DFT results

According to DFT (r2SCAN), BaN2 (barium diazenide) (C2/c, no. 15) has a slope of ln(magnetic moment) vs. ln(volume) of 0.48 and a bulk modulus −V(∂P/∂V) of 56.0 GPa.
According to DFT (r2SCAN), Y2In (P63/mmc, no. 194) has a slope of ln(magnetic moment) vs. ln(volume) of 0.14 and a bulk modulus −V(∂P/∂V) of 56.3 GPa.
At the DFT (r2SCAN) level, ScZr2Fe4Ge4 (Immm, no. 71) shows a slope of ln(magnetic moment) vs. ln(volume) of 1.12 and a bulk modulus −V(∂P/∂V) of 130 GPa.
At the r2SCAN+U level, MnSbO4 (I41md, no. 109) shows a slope of ln(magnetic moment) vs. ln(volume) of 0.37 and a bulk modulus −V(∂P/∂V) of 205 GPa.